DFT results

Task: estimate the DFT (r2SCAN) result for Mn3B [Cmcm].
Answer: rigidity modulus 117 GPa, Young's modulus of elasticity 261 GPa, Poisson's ratio ν 0.11, calculated density 6.77 g/cm3, B 112 GPa and universal anisotropic index 0.47

Q: What does DFT (r2SCAN) give for TbNi4Si [Cmmm]?
A: The rigidity modulus is 77.8 GPa, the Young's modulus of elasticity is 202 GPa, the Poisson's ratio ν is 0.30, the calculated density is 8.78 g/cm3, the B is 169 GPa and the universal anisotropic index is 0.17.

Task: estimate the DFT (r2SCAN) result for Mg3ZrB6O14 [Cm].
Answer: rigidity modulus 121 GPa and Young's modulus of elasticity 305 GPa

Task: estimate the DFT (r2SCAN) result for ZrNi2Zn20 [Fd-3m].
Answer: rigidity modulus 57.0 GPa, Young's modulus of elasticity 146 GPa, Poisson's ratio ν 0.28, calculated density 7.81 g/cm3, B 113 GPa and universal anisotropic index 0.17

Task: estimate the DFT (r2SCAN) result for LuCoGe [Pnma].
Answer: rigidity modulus 74 GPa and Young's modulus of elasticity 181 GPa

Q: What does DFT (r2SCAN) give for Zr4FeZn3 [P4/mmm]?
A: The rigidity modulus is 41 GPa.

Q: What does DFT (r2SCAN) give for Fe2Pd3Au [P4/mmm]?
A: The rigidity modulus is 48.7 GPa, the Young's modulus of elasticity is 133 GPa, the Poisson's ratio ν is 0.37, the calculated density is 11.9 g/cm3, the B is 172 GPa and the universal anisotropic index is 0.73.

Q: What does DFT (r2SCAN) give for AlSbO4 [P2/c]?
A: The rigidity modulus is 130 GPa and the Young's modulus of elasticity is 327 GPa.

Task: estimate the r2SCAN+U result for ZnTaMo3O8 [P21].
Answer: rigidity modulus 53 GPa and Young's modulus of elasticity 141 GPa

Q: What does r2SCAN+U give for MnFeSi2O6 [C2/c]?
A: The rigidity modulus is 48.2 GPa, the Young's modulus of elasticity is 123 GPa, the Poisson's ratio ν is 0.27, the calculated density is 3.80 g/cm3, the B is 75.1 GPa and the universal anisotropic index is 1.6.
Measurements on MnFeSi2O6 (pyroxmangite, P-1) find a density of 3.817 g/cm³ (298 K, X-ray).

Task: estimate the r2SCAN+U result for NaRu2V3O12 [P-1].
Answer: rigidity modulus 29 GPa and Young's modulus of elasticity 77 GPa

Task: estimate the DFT (r2SCAN) result for Sr8Rh5 [Pm-3m].
Answer: rigidity modulus 14 GPa and Young's modulus of elasticity 38 GPa

Task: estimate the r2SCAN+rVV10 result for C14H11N5 [P-1].
Answer: rigidity modulus 5.5 GPa, Young's modulus of elasticity 14.6 GPa, Poisson's ratio ν 0.32, calculated density 1.47 g/cm3, B 12.6 GPa and universal anisotropic index 4.2

Task: estimate the DFT (r2SCAN) result for Ti3AuO [Cmcm].
Answer: rigidity modulus 79.9 GPa, Young's modulus of elasticity 208 GPa, Poisson's ratio ν 0.30, calculated density 8.41 g/cm3, B 176 GPa and universal anisotropic index 0.06

Task: estimate the DFT (r2SCAN) result for AuV2S4 [Imm2].
Answer: rigidity modulus 29.7 GPa, Young's modulus of elasticity 76.3 GPa, Poisson's ratio ν 0.28, calculated density 5.23 g/cm3, B 57.7 GPa and universal anisotropic index 5.0

Q: What does DFT (r2SCAN) give for CaZrGeO5 [P-1]?
A: The rigidity modulus is 59 GPa and the Young's modulus of elasticity is 150 GPa.

Task: estimate the r2SCAN+rVV10 result for InSb3Se6 [P21/m].
Answer: rigidity modulus 17 GPa and Young's modulus of elasticity 42 GPa

Q: What does DFT (r2SCAN) give for ScSi3 [Cmcm]?
A: The rigidity modulus is 74 GPa and the Young's modulus of elasticity is 176 GPa.

Q: What does DFT (r2SCAN) give for Rh5IrPd2 [I4/mmm]?
A: The rigidity modulus is 128 GPa, the Young's modulus of elasticity is 330 GPa, the Poisson's ratio ν is 0.29, the calculated density is 13.6 g/cm3, the B is 259 GPa and the universal anisotropic index is 0.24.

Q: What does r2SCAN+rVV10 give for CaAg8Te6 [R-3]?
A: The rigidity modulus is 10.3 GPa, the Young's modulus of elasticity is 27.7 GPa, the Poisson's ratio ν is 0.35, the calculated density is 7.30 g/cm3, the B is 30.2 GPa and the universal anisotropic index is 0.59.

Task: estimate the DFT (r2SCAN) result for PrRuSn [Pnma].
Answer: rigidity modulus 40.0 GPa, Young's modulus of elasticity 106 GPa, Poisson's ratio ν 0.32, calculated density 8.71 g/cm3, B 100 GPa and universal anisotropic index 0.37

Task: estimate the DFT (r2SCAN) result for TiPdZnIn [F-43m].
Answer: rigidity modulus 25.9 GPa, Young's modulus of elasticity 72.9 GPa, Poisson's ratio ν 0.41, calculated density 8.48 g/cm3, B 132 GPa and universal anisotropic index 20

Task: estimate the DFT (r2SCAN) result for SrCu2Ga5 [Immm].
Answer: rigidity modulus 42.9 GPa, Young's modulus of elasticity 107 GPa, Poisson's ratio ν 0.25, calculated density 6.58 g/cm3, B 71.8 GPa and universal anisotropic index 0.24

Task: estimate the DFT (r2SCAN) result for Nb7B4C4 [Immm].
Answer: rigidity modulus 201 GPa and Young's modulus of elasticity 490 GPa

Q: What does r2SCAN+rVV10 give for Ag2CuSbSe4 [I-42m]?
A: The rigidity modulus is 13.8 GPa, the Young's modulus of elasticity is 38.4 GPa, the Poisson's ratio ν is 0.39, the calculated density is 5.88 g/cm3, the B is 56.4 GPa and the universal anisotropic index is 0.89.

Task: estimate the DFT (r2SCAN) result for ErPtAs [P63/mmc].
Answer: rigidity modulus 48.4 GPa, Young's modulus of elasticity 129 GPa, Poisson's ratio ν 0.33, calculated density 12.3 g/cm3, B 119 GPa and universal anisotropic index 0.44

Q: What does DFT (r2SCAN) give for TaFeCo [Imma]?
A: The rigidity modulus is 90 GPa.

Task: estimate the DFT (r2SCAN) result for NaTl-type NaIn.
Answer: rigidity modulus 17 GPa and Young's modulus of elasticity 43 GPa

Task: estimate the r2SCAN+rVV10 result for Sc5SbTe5 [C2/m].
Answer: rigidity modulus 38 GPa and Young's modulus of elasticity 94 GPa

Q: What does DFT (r2SCAN) give for ZrCoP [Pnma]?
A: The rigidity modulus is 124 GPa and the Young's modulus of elasticity is 309 GPa.

Q: What does DFT (r2SCAN) give for ScPtGa [P-62m]?
A: The rigidity modulus is 48.1 GPa, the Young's modulus of elasticity is 129 GPa, the Poisson's ratio ν is 0.34, the calculated density is 9.94 g/cm3, the B is 134 GPa and the universal anisotropic index is 0.76.

Q: What does DFT (r2SCAN) give for Mn2Ga2Sn3Si2 [I4/mmm]?
A: The rigidity modulus is 42 GPa and the Young's modulus of elasticity is 109 GPa.